Simulation summary

hexagonal EuNi4Cu (space group P6/mmm) was studied in r²SCAN, where its unit cell volume (12 atoms) equals 166.9 Å³.